Computed values

At the DFT-HSE06 level, melt-quenched amorphous As$_{0.48}$S$_{0.52}$ (remark: a learned potential made the glass) shows a theoretical gap without tail states of 2.426 eV.
At the DFT-HSE06 level, melt-quenched amorphous Ge$_{0.4}$Si$_{0.19}$Te$_{0.328}$S$_{0.082}$ (remark: a learned potential made the glass) shows a theoretical gap without tail states of 1.508 eV.
According to DFT-HSE06, melt-quenched amorphous Ge$_{0.09}$Si$_{0.18}$S$_{0.73}$ (remark: a learned potential made the glass) has a theoretical gap without tail states of 3.583 eV.